Computed values

Ni9ZnP2 in P4/mmm / PBEsol / elastic stiffness coefficient c33: 307.8 GPa / elastic stiffness coefficient c44: 108.9 GPa / isotropic Poisson ratio (VRH): 0.324 / aggregate compressional wave velocity V_P: 6.282 km s⁻¹ / isotropic aggregate V_S: 3.206 km s⁻¹ / Debye temperature (elastic): 489.3 K